Computed values

| Crystal | Symmetry | Functional | Result |
|---|---|---|---|
| fcc aluminum | - | DFT (PBEsol) | cell volume (4 atoms) 65.11 Å³ |
| rock-salt zinc oxide | Fm-3m | revPBE+D3(BJ) | cell volume V 78.84 Å³; number of formula units Z 4 |
| Ir4N | Pm-3m | LAK | volume of the unit cell 68.81 Å³; number of atoms in the cell 5 |
| niobium monoxide | Pm-3m | r2SCAN meta-GGA | unit cell volume (Z = 3) 75.01 Å³ |
| Ba5Hf4Zr2O17 | Cmmm | HSE06 hybrid DFT | unit cell volume 810.9 Å³; number of formula units Z 2 |
| Ag2CuAl | P4mm | HSE06 hybrid DFT | unit cell volume (Z = 1) 61.91 Å³ |
| Ni7O8 | P4/mmm | r²SCAN+U | unit cell volume 142.3 Å³; number of formula units Z 1; volume per atom 9.490 Å³ |
| LuPtIn | P-62m | r2SCAN meta-GGA | unit cell volume (Z = 3) 186.8 Å³ |
| LiCrGe2O6 | C2/c | r²SCAN+U | conventional cell volume (Z = 4) 446.0 Å³; volume per atom 11.15 Å³ |
| ditungsten nitride | P63/mmc | HSE12s+SOC | volume of the conventional unit cell 71.48 Å³; number of atoms in the cell 6 |
| Cu3Co3Te2O12 | I213 | r²SCAN+U | cell volume V (Z = 4) 881.6 Å³ |
| GdIr4C4 | P42/n | PBE+U | conventional cell volume 231.3 Å³; number of atoms in the cell 18 |
| SnPb3Se2Te2 | Cmmm | GFN1-xTB (tight binding) | unit-cell volume 432.0 Å³; number of formula units Z 2 |
| gamma-magnesium orthosilicate | - | r2SCAN meta-GGA | unit cell volume 523.6 Å³; number of formula units Z 8 |
| Mo3WSi4Ge4 | Immm | r2SCAN meta-GGA | volume of the unit cell 341.5 Å³; number of formula units Z 2 |
| KInZrS4 | P21/m | DFT (PBE) | volume of the unit cell 385.4 Å³; number of formula units Z 2 |
| ZrTiNi2Ge4 | P4mm | rev-vdW-DF2 | cell volume V 123.9 Å³; number of formula units Z 1; volume per atom 15.49 Å³ |
| ZrO2(CO2) | C2 | r²SCAN+rVV10 | conventional cell volume 1952 Å³; number of atoms in the cell 156 |
| ordered LaOBr0.5I0.5 | P4mm | rVV10 | volume of the conventional unit cell 146.0 Å³; number of atoms in the cell 6 |
| SrN3Br | P21/m | r2SCAN meta-GGA | unit cell volume (10 atoms) 182.7 Å³ |
| Ag2HfSeO6 | R3 | HSE06 hybrid DFT | unit cell volume (hexagonal axes) 395.9 Å³; number of formula units Z 3 |
| orthorhombic cesium lead bromide | - | DFT (PBEsol) | volume of the conventional unit cell 732.1 Å³; number of atoms in the cell 20 |
| Na9Li16Lu6Ir5 | Pmm2 | r2SCAN meta-GGA | unit cell volume 1738 Å³; number of formula units Z 2; volume per atom 24.14 Å³ |
| CrFe5Zn2 | I4/mmm | PET-OMat-S (machine-learned potential) | unit-cell volume (Z = 2) 191.1 Å³; volume per atom 11.94 Å³ |